First-principles data

Compound & Symmetry & Functional & Result \\
\hline
tetragonal Ru$_2$Sn$_3$ & - & r²SCAN & states at the Fermi level per eV per atom of its element (Ru 4d) 0.070; states at the Fermi level per eV per atom of its element (Sn 5s) 0.003; states at the Fermi level per eV per atom of its element (Sn 5p) 0.010 \\
Ag$_6$SbZn & P$\bar{1}$ & r²SCAN & states at the Fermi level per eV per atom of its element (Ag 4d) 0.036; states at the Fermi level per eV per atom of its element (Zn 3d) 0.003; states at the Fermi level per eV per atom of its element (Sb 5s) 0.045; states at the Fermi level per eV per atom of its element (Sb 5p) 0.52 \\
BaIrMg$_2$ & Cmcm & r²SCAN & states at the Fermi level per eV per atom of its element (Ba 5d) 0.77; states at the Fermi level per eV per atom of its element (Ir 5d) 0.51 \\
La$_8$PtS$_3$Se$_4$ & R$\bar{3}$m & r2SCAN+rVV10 & states at the Fermi level per eV per atom of its element (La 5d) 0.75; states at the Fermi level per eV per atom of its element (La 4f) 0.13; states at the Fermi level per eV per atom of its element (Pt 5d) 0.12; states at the Fermi level per eV per atom of its element (Se 4p) 0.060; states at the Fermi level per eV per atom of its element (S 3p) 0.042 \\
ordered Sr$_{0.5}$Ca$_{0.5}$LaSe$_2$ & P2/m & r2SCAN+rVV10 & states at the Fermi level per eV per atom of its element (Sr 4d) 0.32; states at the Fermi level per eV per atom of its element (Ca 3d) 0.25; states at the Fermi level per eV per atom of its element (La 5d) 1.07; states at the Fermi level per eV per atom of its element (La 4f) 0.17; states at the Fermi level per eV per atom of its element (Se 4p) 0.065 \\
ErPbPd & P$\bar{6}$2m & r²SCAN & states at the Fermi level per eV per atom of its element (Er 5d) 0.35; states at the Fermi level per eV per atom of its element (Pd 4d) 0.11; states at the Fermi level per eV per atom of its element (Pb 6s) 0.032; states at the Fermi level per eV per atom of its element (Pb 6p) 0.23 \\
CoFe$_2$Sc$_6$ & Immm & r²SCAN & states at the Fermi level per eV per atom of its element (Sc 3d) 0.73; states at the Fermi level per eV per atom of its element (Fe 3d) 0.39; states at the Fermi level per eV per atom of its element (Co 3d) 0.27 \\
Sc2HfRh4Zn & R-3m & r²SCAN & states at the Fermi level per eV per atom of its element (Sc 3d) 0.23; states at the Fermi level per eV per atom of its element (Hf 5d) 0.28; states at the Fermi level per eV per atom of its element (Rh 4d) 0.14; states at the Fermi level per eV per atom of its element (Zn 3d) 0.005 \\
NiSe$_2$TeY$_4$ & P2/m & r2SCAN+rVV10 & states at the Fermi level per eV per atom of its element (Y 4d) 0.86; states at the Fermi level per eV per atom of its element (Ni 3d) 0.26; states at the Fermi level per eV per atom of its element (Te 5s) 0.005; states at the Fermi level per eV per atom of its element (Te 5p) 0.083; states at the Fermi level per eV per atom of its element (Se 4p) 0.10 \\
RuZn$_3$ & I4/mmm & r²SCAN & states at the Fermi level per eV per atom of its element (Ru 4d) 0.38; states at the Fermi level per eV per atom of its element (Zn 3d) 0.004 \\
AlLa$_7$ & Fm$\bar{3}$m & r²SCAN & states at the Fermi level per eV per atom of its element (La 5d) 0.90; states at the Fermi level per eV per atom of its element (La 4f) 0.12; states at the Fermi level per eV per atom of its element (Al 3p) 0.73 \\
Pt$_3$RuY$_4$ & P4/mmm & r²SCAN & states at the Fermi level per eV per atom of its element (Y 4d) 0.39; states at the Fermi level per eV per atom of its element (Ru 4d) 0.25; states at the Fermi level per eV per atom of its element (Pt 5d) 0.18 \\
LaPd$_2$Pt & P4/mmm & r²SCAN & states at the Fermi level per eV per atom of its element (La 5d) 0.30; states at the Fermi level per eV per atom of its element (La 4f) 0.025; states at the Fermi level per eV per atom of its element (Pd 4d) 0.079; states at the Fermi level per eV per atom of its element (Pt 5d) 0.12 \\
CuRh$_2$Ti & P4/mmm & r²SCAN & states at the Fermi level per eV per atom of its element (Ti 3d) 0.43; states at the Fermi level per eV per atom of its element (Rh 4d) 1.22; states at the Fermi level per eV per atom of its element (Cu 3d) 0.58 \\
Mo$_3$Nb$_2$Ta & P4/mmm & r²SCAN & states at the Fermi level per eV per atom of its element (Ta 5d) 0.36; states at the Fermi level per eV per atom of its element (Nb 4d) 0.39; states at the Fermi level per eV per atom of its element (Mo 4d) 0.54 \\
Al$_5$Si & Cm & r²SCAN & states at the Fermi level per eV per atom of its element (Al 3p) 0.24; states at the Fermi level per eV per atom of its element (Si 3p) 0.33 \\
Mg8NiSn2 & Immm & r²SCAN & states at the Fermi level per eV per atom of its element (Ni 3d) 0.34; states at the Fermi level per eV per atom of its element (Sn 5s) 0.035; states at the Fermi level per eV per atom of its element (Sn 5p) 0.44 \\
Au$_3$Sb & Cmcm & r²SCAN & states at the Fermi level per eV per atom of its element (Au 5d) 0.075; states at the Fermi level per eV per atom of its element (Sb 5s) 0.057; states at the Fermi level per eV per atom of its element (Sb 5p) 0.44 \\
fcc yttrium & - & r²SCAN & states at the Fermi level per eV per atom of its element (Y 4d) 1.45 \\
PdSnTm & Pnma & r²SCAN & states at the Fermi level per eV per atom of its element (Tm 5d) 0.50; states at the Fermi level per eV per atom of its element (Pd 4d) 0.19; states at the Fermi level per eV per atom of its element (Sn 5s) 0.020; states at the Fermi level per eV per atom of its element (Sn 5p) 0.38 \\
AuGeTm & P6$_3$mc & r²SCAN & states at the Fermi level per eV per atom of its element (Tm 5d) 0.18; states at the Fermi level per eV per atom of its element (Au 5d) 0.030; states at the Fermi level per eV per atom of its element (Ge 4s) 0.007; states at the Fermi level per eV per atom of its element (Ge 4p) 0.044 \\
Ga$_2$PtRh & P4/mmm & r²SCAN & states at the Fermi level per eV per atom of its element (Rh 4d) 0.40; states at the Fermi level per eV per atom of its element (Pt 5d) 0.19; states at the Fermi level per eV per atom of its element (Ga 4s) 0.12; states at the Fermi level per eV per atom of its element (Ga 4p) 0.15 \\
Ce$_3$Cu$_2$Ir$_2$Si$_4$ & Immm & r²SCAN & states at the Fermi level per eV per atom of its element (Ce 5d) 0.71; states at the Fermi level per eV per atom of its element (Ce 4f) 1.38; states at the Fermi level per eV per atom of its element (Ir 5d) 0.19; states at the Fermi level per eV per atom of its element (Cu 3d) 0.10; states at the Fermi level per eV per atom of its element (Si 3p) 0.20 \\
ordered CaIr$_2$Ge$_{1.5}$Si$_{0.5}$ & P$\bar{4}$m2 & r²SCAN & states at the Fermi level per eV per atom of its element (Ca 3d) 0.29; states at the Fermi level per eV per atom of its element (Ir 5d) 0.39; states at the Fermi level per eV per atom of its element (Ge 4s) 0.052; states at the Fermi level per eV per atom of its element (Ge 4p) 0.29; states at the Fermi level per eV per atom of its element (Si 3p) 0.41 \\